DFT results

Calculations on Sc3InO (Pm-3m) with PBEsol, fully quasi-harmonic yield a mean linear thermal expansion at 300 K in the full quasi-harmonic approximation by PBEsol of 12.0 10⁻⁶/K. With r2SCAN+rVV10, we obtain for ThAlH (No. 63) a magnetic moment of 0.0 μB/atom. Calculations on Heusler ScPt$_{2}$Sn with PBEsol yield a lowest optical phonon at the zone centre (negative if imaginary) of 39.53 cm⁻¹. Calculations on an ultrathin sheet of BiSbSeTe$_{2}$ (No. 160) (1L nanosheet) with PBE+D3(BJ) yield a cleavage energy of 0.4 J/m2. With r2SCAN, we obtain for LaAcIn (No. 194) a formation energy of -0.4 eV/atom. With r2SCAN, we obtain for sodium beryllate (Na$_{2}$BeO$_{2}$) (No. 14) a formation energy of -2.1 eV/atom. Calculations on CaLaIr$_{4}$Be$_{4}$ (No. 123) with r2SCAN+rVV10 yield a density of 10.16 g/cm³, a cohesive energy of 5.81 eV/atom and a states at Fermi level of 0.26 per eV per atom. With r2SCAN+rVV10, we obtain for CuScS2 (P3m1) (no spin) a density of 4.00 g/cm³ and a cohesive energy of 5.13 eV/atom.